DFT results

Task: estimate the hybrid DFT (HSE06) result for Ca3Ga3Ge2SbO14 (P321).
Answer: calculated band gap 5.08 eV

In the lab, MgSe (F-43m) shows a band gap of 4.0 eV (zincblende).
Q: What does DD-r2SCANH with spin-orbit coupling give for zinc-blende MgSe (F-43m)?
A: The calculated band gap is 4.48 eV.